| Crystal | Space group | Case | Functional | Remark | Theoretical band gap [eV] |
|---|---|---|---|---|---|
| tetragonal In2Al3Sb5(100) surface | I-4m2, tetragonal | 8.9 Å thick film | HSE06 | - | 1.2 |
| orthorhombic BaSmCuSe2S | Cmcm, orthorhombic | - | r2SCAN+rVV10 | 4f levels left out | 1.1 |
| hexagonal Na2LiBi | P6_3/mmc, hexagonal | - | HSEsol | - | 0.5 |
| monoclinic Na3PaNp2N6 | C2/m, monoclinic | - | HSE06 | - | 2.3 |
| trigonal BaLaPd2Sb2 | P-3m1, trigonal | - | HISS | - | 0.0 |
| Ta3Mn3Ir3Al2Tl | Imm2 | -1.5% biaxial strain in the (001) plane | HSE06 | - | 1.0 |
| ZnGeTeO6 | P312 | - | WC | - | 1.9 |
| tetragonal Li2BeSiS4 | I-4, tetragonal | - | r2SCAN+rVV10 | - | 3.6 |